Simulation summary

With r2SCAN+rVV10 shifted to the HSE06 gap, we obtain for HfRb3Se8Y3 (R-3m, No. 166) an ordinary refractive index at 589 nm of 2.56 and a n (E ∥ c, λ = 589 nm) of 2.33.
Calculations on Y3CmV4O16 (C222, No. 21) with r2SCAN shifted to the HSE06 gap yield a real part of the refractive index for E ∥ a at 589 nm of 2.17, a refractive index at 589 nm for light polarized along b of 2.00 and a n (E ∥ c, λ = 589 nm) of 2.00.
Calculations on SbP2O6F2 (P-3) with r2SCAN+rVV10 shifted to the HSE06 gap yield an ordinary refractive index at 589 nm of 1.75 and a n (E ∥ c, λ = 589 nm) of 1.64.
With r2SCAN+rVV10 shifted to the HSE06 gap, we obtain for Cl4HgPbTl2 (C2/m, No. 12) a n at 589 nm along the indicatrix axis 24° from the crystallographic c axis of 2.28, a principal refractive index at 589 nm (44° from a) of 2.50 and a refractive index at 589 nm for light polarized along b of 2.51.